monoclinic Ho1 Na1 O7 P2 [#14]
functional: r²SCAN
remark: 4f levels left out
energy above hull: 19 meV/atom
density: 3.96 g/cm³

monoclinic Au1 Br1 Cs4 I2 [#10]
functional: r²SCAN+rVV10
energy above hull: 63 meV/atom
cohesive energy: 2.85 eV/atom
density: 4.31 g/cm³
formation energy with spin-orbit coupling: -1.410 eV/atom

orthorhombic C4H6N4O2 [#63]
functional: r²SCAN+rVV10
energy above hull: 77 meV/atom
cohesive energy: 4.79 eV/atom
density: 1.73 g/cm³

PbInVCl6 [P312]
functional: r²SCAN+U+rVV10
energy above hull: 138 meV/atom
density: 3.65 g/cm³
formation energy with spin-orbit coupling: -1.244 eV/atom

Ni2GaO2(BO3) ludwigite
functional: r²SCAN+U
energy above hull: 0.0 meV/atom
density: 5.53 g/cm³

orthorhombic Cs3 In2 Sb3 [#63]
functional: r²SCAN+rVV10
energy above hull: 27 meV/atom
cohesive energy: 2.54 eV/atom
density: 5.26 g/cm³
formation energy with spin-orbit coupling: -0.541 eV/atom

tetragonal Al1 Li2 Te4 Tl1 [#82]
functional: r²SCAN+rVV10
energy above hull: 44 meV/atom
cohesive energy: 3.09 eV/atom
density: 4.96 g/cm³
formation energy with spin-orbit coupling: -0.669 eV/atom

orthorhombic Cu1 K1 S3 Te1 [#63]
functional: r²SCAN
energy above hull: 88 meV/atom
cohesive energy: 3.10 eV/atom
density: 3.93 g/cm³
formation energy with spin-orbit coupling: -0.447 eV/atom